* Ca2CoAgN (P4/mmm, #123): r2SCAN reflectance trough wavelength 530 nm, reflectivity at the dip 42 %
* Hf4BCS2 (P2/m, #10): r2SCAN reflectance trough wavelength 570 nm, reflectivity at the dip 32 %
* Ta3Ru5 (Cmmm, #65): r2SCAN reflectance trough wavelength 650 nm, reflectivity at the dip 53 %
* CaY3Pt2 (Pmc2_1, #26): r2SCAN reflectance trough wavelength 400 nm, reflectivity at the dip 28 %
* rock-salt LaO (Fm-3m, #225): r2SCAN reflectance trough wavelength 410 nm, reflectivity at the dip 13 %
* LaPt2Ag2 (I4/mmm, #139): r2SCAN reflectance trough wavelength 420 nm, reflectivity at the dip 42 %
* TiMoB (Cmcm, #63): r2SCAN reflectance trough wavelength 390 nm, reflectivity at the dip 49 %
* Y6AsTe3Se2 (C2/m, #12): r²SCAN+rVV10 reflectance trough wavelength 430 nm, reflectivity at the dip 19 %
* SrCuSn3 (I4mm): r2SCAN reflectance trough wavelength 690 nm, reflectivity at the dip 58 %
* Hf3Al3C5 (P6_3/mmc, #194): r2SCAN reflectance trough wavelength 520 nm, reflectivity at the dip 24 %
* Mg4ZnSn3 (P4/mmm, #123): r2SCAN reflectance trough wavelength 570 nm, reflectivity at the dip 75 %
* Ba2Au6AlSi (Immm): r2SCAN reflectance trough wavelength 460 nm, reflectivity at the dip 40 %